Sc2ZrN3 (Immm, #71) was studied in DFT (r2SCAN), where its bulk modulus equals 231 GPa.
Within MACE-MPA-0 (machine-learned potential), the (10-10) facet of Sc2Fe3Cu (P6_3/mmc, #194) (4.2 Å thick) is found to have a surface energy of 1.6 J/m2.
Cs3AuF6 (P4/mnc, #128) was studied in hybrid DFT (HSE06), where its calculated band gap equals 3.3 eV.
Within r2SCAN+rVV10, Ca2InSbAs (P2_1/m, #11) is found to have a shear modulus of 28.5 GPa, a Young's modulus of 71.7 GPa, a Poisson ratio of 0.26, a density of 4.78 g/cm³, a hydrostatic bulk modulus of 49.4 GPa and a universal anisotropy index of 0.26.
Within DFT (r2SCAN), CoMn2Te4 (Fd-3m, #227) is found to have a site moments (Co) of -2.11 μB, a site moments (Mn) of 4.01 μB and a site moments (Te) of -0.12 μB.
Within r2SCAN+rVV10, C8H34Al2N6O16P4 (P-1) is found to have a field gradient Vzz (Al) of -0.96 ×10²¹ V/m², a field gradient's asymmetry (Al) of 0.43, a quadrupole coupling size (Al) of 3.41 MHz and a highest NQR line (Al) of 0.988 MHz.
Ni5O8 (R-3m, #166) (at T = 300 K) was studied in r2SCAN+U, where its frequency below which heat is carried in 100 nm grains (50%) equals 136 cm-1 and its frequency below which heat is carried in 100 nm grains (90%) equals 350 cm-1.
Within DFT (r2SCAN), LiCu3ZrS4 (P-43m) is found to have a distance to the next valence band of 0.00 eV.
Ba2RhZn (P63/mmc) was studied in r2SCAN+rVV10 (remark: metallic, and in good metals electrons carry most of the heat), where its bulk over shear modulus equals 4.18, its longitudinal sound speed equals 2.36 km/s, its transverse sound speed equals 1.00 km/s, its mean sound speed equals 1.13 km/s, its Debye temperature equals 102 K and its minimum lattice thermal conductivity equals 0.22 W/(m K).
A neutral vanadium vacancy in LiVSiS3 (P-31m, #162) was studied in r2SCAN+rVV10, where its change of the net moment by a vacancy equals 1.6 μB.
Interstitial H in CaGa2Se4 (Fddd) (in the growth that favours it most) was studied in r2SCAN with HSE06 band edges, where its formation energy with Fermi level at valence band top (charge +1) equals 0.39 eV and its formation energy with Fermi level at valence band top (charge -1) equals 4.02 eV.
C3H6N10O2 (Pc, #7) was studied in r2SCAN+rVV10, where its electrons per atom (filled shells, C 2p) equals 2.2, its band centre from the valence band top (filled shells, C 2p) equals -5.91 eV, its electrons per atom (filled shells, H 1s) equals 0.5, its band centre from the valence band top (filled shells, H 1s) equals -7.33 eV, its electrons per atom (filled shells, O 2p) equals 4.4 and its band centre from the valence band top (filled shells, O 2p) equals -3.44 eV.